Within r²SCAN, LaPdAl2 [Cmcm] is found to have a shear modulus G of 38.0 GPa, a Young's modulus (Y) of 98.4 GPa, a Poisson ratio (ν) of 0.30, a crystal density of 5.78 g/cm3, a bulk modulus of 78.8 GPa and a universal anisotropy index A^U of 0.75.

Within r²SCAN, K4Cu4OCl10 [C2/c] is found to have a shear modulus G of 6.9 GPa, a Young's modulus (Y) of 18.2 GPa, a Poisson ratio (ν) of 0.32, a crystal density of 2.74 g/cm3, a bulk modulus of 16.6 GPa and a universal anisotropy index A^U of 0.55. Measurements on it find a density of 2.72 g/cm³ (ponomarevite, calculated from X-ray cell).